L10 manganese aluminum by RPBE (remark: other calculations of this phase find no net moment) -> total magnetic moment 2.39 μB/formula unit
GdH2Cl (#166) by r2SCAN+rVV10 -> net magnetic moment 0.00 μB per formula unit
GeTe (P63mc) by r2SCAN+rVV10 -> total magnetic moment per formula unit 0.00 μB
Sc3Ti2Pt3 (#193) by r2SCAN meta-GGA -> magnetic moment 2.27 μB/formula unit
Ti2AlB2 (P-6m2) by r2SCAN meta-GGA -> total spin moment 0.00 μB per formula unit
wurtz-stannite Ag2CdGeS4 by r2SCAN meta-GGA -> magnetic moment per formula unit 0.00 μB
LiBaInAs2 (#36) by HSE06 hybrid DFT -> net magnetic moment 0.00 μB per formula unit
Ti4Pd20AgAu11In4 (#123) by r2SCAN meta-GGA (remark: the magnetic order is undecided) -> net moment 0.00 μB/formula unit
TaMoS4 (P3m1) by r2SCAN+rVV10 -> M_tot per f.u. 0.00 μB
Ba2BiSb2 (#71) by r2SCAN meta-GGA -> magnetic moment per formula unit 0.00 μB
FrVO(PO4) (#19) by r2SCAN+U -> magnetic moment 1.00 μB/formula unit
MgFe6Ge6 (#191) by r2SCAN meta-GGA -> total magnetic moment 0.00 μB/formula unit
LiMgIrSb (#216) by r2SCAN meta-GGA -> magnetic moment 0.00 μB/formula unit
Nd2NiO4 (P42/ncm) by r2SCAN+U (remark: 4f moments left out) -> net moment 0.00 μB/formula unit
BaPtBi (#187) by r2SCAN meta-GGA -> total magnetic moment 0.00 μB per formula unit
BiFeO3 (Cc) by r2SCAN+U -> M_tot per f.u. 0.00 μB